First-principles data

## monoclinic Na$_3$PaGe$_2$Te$_6$ (No. 12)
r2SCAN+rVV10 results
energy of formation: -0.75 eV/atom

## rhombohedral SnGeSb$_2$ (No. 166)
r2SCAN+rVV10 results
resistivity times mean free path along worst axis: 8.43 ×10⁻¹⁶ Ω m²

## Pnnm CaBr2(110) on P2/c InNbO4(110)
r2SCAN+rVV10 results
work of separation: 0.612 J/m²
shortest distance across: 2.14 Å
interface dipole: 1.42 eV

## tetragonal AgCu$_2$MnSe$_4$ (No. 121)
r²SCAN results
log moment slope with log volume: 1.13
hydrostatic bulk modulus: 61.6 GPa

## monoclinic Ca$_2$WO$_5$ (No. 14)
r²SCAN results
mean electron mass: 2.90 m_e

## triclinic VOF$_2$ (No. 1)
r2SCAN+U results
net moment: 0.08 μB/atom

## rhombohedral Li$_2$TaNbO$_6$ (No. 146), holes
r2SCAN + SOC results
highest power factor over relaxation time (300 K): 21 ×10¹⁰ W/(m K² s)
highest power factor over relaxation time (600 K): 33 ×10¹⁰ W/(m K² s)
highest power factor over relaxation time (900 K): 37 ×10¹⁰ W/(m K² s)

## monoclinic KInSiSe$_2$S (No. 12)
r2SCAN+rVV10 results
nearest neighbours (Si–S): 2.18 Å
nearest neighbours (Si–Se): 2.23 Å
nearest neighbours (In–Se): 2.91 Å
nearest neighbours (K–Se): 3.35 Å

## monoclinic YMo$_2$SbO$_9$ (No. 15)
r²SCAN results
mean Bader basin volume (Y): 12.2 Å³
mean Bader basin volume (Mo): 11.0 Å³
mean Bader basin volume (Sb): 22.5 Å³
mean Bader basin volume (O): 16.1 Å³

## tetragonal Sr$_2$CuO$_2$Br$_2$ (No. 139)
r2SCAN+U+rVV10 results
mean Bader basin volume (Sr): 16.8 Å³
mean Bader basin volume (Cu): 10.1 Å³
mean Bader basin volume (O): 12.7 Å³
mean Bader basin volume (Br): 33.3 Å³

## Sc2PtAl8 (P4/mmm)
r²SCAN results
states at Fermi level with spin-orbit coupling: 0.29 per eV per atom
cohesive energy with spin-orbit coupling: 4.41 eV/atom

## rhombohedral YNb$_3$(PO$_4$)$_6$ (No. 146)
r²SCAN results
distance to the next valence band: 0.00 eV

## (041) orthorhombic TlFe$_2$S$_2$ surface (No. 63), outermost layer S, subsurface 2 Fe, from the bulk band edges
HSE06 results
surface ionization energy: 4.64 eV

## rhombohedral KBiZr$_2$O$_6$ (No. 146)
r²SCAN results
volume: 14.4 Å³/atom

## Te$_{1-x}$O$_x$ (x = 0.027) (No. 152), random substitutional alloy
r2SCAN+rVV10 results
volume: 33.7 Å³/atom

## tetragonal Na$_5$CoO$_2$Te (No. 123)
r²SCAN results
energy of formation: -1.23 eV/atom

## CoInSn4 (C2/c)
r²SCAN results
nearest neighbours (Co–Sn): 2.65 Å
nearest neighbours (In–In): 3.07 Å

## (001) tetragonal Cu$_2$Sn surface (No. 129)
r²SCAN results
work function: 4.59 eV

## monoclinic Sn₃TeSeS (P2₁/m, #11), p-type conduction
HSE06 + SOC results
Seebeck coefficient at 900 K (doping 1e+18 per cm³): -70 μV/K
Seebeck coefficient at 900 K (doping 1e+19 per cm³): 346 μV/K
Seebeck coefficient at 900 K (doping 1e+20 per cm³): 239 μV/K
Seebeck coefficient at 900 K (doping 1e+21 per cm³): 89 μV/K

## rhombohedral CsAg(BF$_4$)$_2$ (No. 148)
r²SCAN results
electrons per atom (filled shells, Cs 5p): 6.0
band centre from the valence band top (filled shells, Cs 5p): -5.97 eV
electrons per atom (filled shells, Ag 4d): 10
band centre from the valence band top (filled shells, Ag 4d): -0.39 eV
electrons per atom (filled shells, B 2p): 0.8
band centre from the valence band top (filled shells, B 2p): -6.63 eV

## monoclinic Cs$_2$GaScO$_4$ (No. 10)
PBEsol results
energy of formation: -2.05 eV/atom

## orthorhombic KNa$_4$I$_5$ (No. 71)
r²SCAN results
energy of formation: -1.63 eV/atom

## monoclinic GeIrS (No. 14), 600 K
r²SCAN results
lattice thermal conductivity (a): 8.9 W/(m K)
lattice thermal conductivity (b): 11 W/(m K)
lattice thermal conductivity (c): 10 W/(m K)

## monoclinic CaLa$_2$RhO$_6$ (No. 14)
r²SCAN results
energy above hull: 2 meV/atom
cohesive energy: 6.05 eV/atom
density: 6.29 g/cm³